Simulation summary

compound, case, functional, remark, result
amorphous Zr2Al2O7, "H on O's site, mean over sites", DFT-HSE06, this method missed its lab check; a learned potential made the glass; only 3 of 6 sites gave a value, "vertical defect level above E_v, charge state 0 to +1 3.31 eV; energy separation from the vertical 0 → +1 level up to the conduction band edge 2.01 eV"
"melt-quenched amorphous La–Si–O (18.2 at.% La, 18.2 at.% Si and 63.6 at.% O)", "platinum interstitial defect, average over sites", DFT-HSE06, this method missed its lab check; a learned potential made the glass, "vertical defect level above E_v, charge state -1 to 0 2.18 eV; energy separation from the vertical -1 → 0 level up to the conduction band edge 3.65 eV"
melt-quenched amorphous SiN (atomic ratio Si:N = 42.9:57.1), "lithium interstitial defect, average over sites", DFT-HSE06, this method missed its lab check in oxides; a learned potential made the glass; only 1 of 6 sites gave a value, "vertical defect level above E_v, charge state 0 to +1 1.46 eV; energy separation from the vertical 0 → +1 level up to the conduction band edge 2.98 eV"
amorphous InGaZnO4, "Ir on In's site, mean over sites", DFT-HSE06, this method missed its lab check; a learned potential made the glass, "vertical defect level above E_v, charge state +2 to +1 2.22 eV; energy separation from the vertical +2 → +1 level up to the conduction band edge 0.47 eV; vertical defect level above E_v, charge state +1 to +2 0.38 eV; energy separation from the vertical +1 → +2 level up to the conduction band edge 2.31 eV; vertical defect level above E_v, charge state 0 to +1 1.23 eV; energy separation from the vertical 0 → +1 level up to the conduction band edge 1.46 eV"
melt-quenched amorphous Zr–O (33.3 at.% Zr and 66.7 at.% O), "lead-for-zirconium substitution, average over sites", DFT-HSE06, this method missed its lab check; a learned potential made the glass, "vertical defect level above E_v, charge state 0 to -1 4.30 eV; energy separation from the vertical 0 → -1 level up to the conduction band edge 0.91 eV; vertical defect level above E_v, charge state -1 to 0 1.78 eV; energy separation from the vertical -1 → 0 level up to the conduction band edge 3.43 eV; vertical defect level above E_v, charge state -1 to -2 3.64 eV; energy separation from the vertical -1 → -2 level up to the conduction band edge 1.57 eV"